## Ni5CoPtMn (P4/mmm, no. 123)
SevenNet-0 (machine-learned potential) results
unit-cell volume: 94.19 Å³
number of atoms in the cell: 8

## HgAs2 (I4_122, no. 98)
r2SCAN+D4 results
conventional cell volume: 305.9 Å³
number of atoms in the cell: 12
volume per atom: 25.49 Å³

## Na2CuMgF7 (Imma)
r2SCAN results
cell volume V: 526.2 Å³
number of atoms in the cell: 44
volume per atom: 11.96 Å³

## Ga4CuIr3La2 (P-4m2, no. 115)
r2SCAN results
unit cell volume (Z = 1): 188.6 Å³

## Ti3O5 (C2/m, no. 12)
r2SCAN results
unit cell volume (32 atoms): 367.4 Å³

## MoSeTe (P63mc)
MACE-MPA-0+D3(BJ) (machine-learned potential) results
unit cell volume (6 atoms): 134.2 Å³

## Cr4O8H3 (Cm, no. 8)
r2SCAN+U results
volume of the unit cell (Z = 2): 244.5 Å³

## Ti3PtSr4O12 (P4/mnc, no. 128)
r2SCAN results
conventional cell volume: 479.6 Å³
number of atoms in the cell: 40

## Ta2Sn (I4/mmm)
r2SCAN+SOC results
unit cell volume (6 atoms): 113.7 Å³

## InCuIrCoHf3Sb2 (Pm, no. 6)
r2SCAN results
unit-cell volume (9 atoms): 165.8 Å³

## MoTaSe4 (P-6m2, no. 187)
rev-vdW-DF2 results
volume of the conventional unit cell: 126.9 Å³
number of atoms in the cell: 6

## Ce2SrBaO6 (Pmn2_1, no. 31)
r2SCAN results
conventional cell volume (20 atoms): 331.2 Å³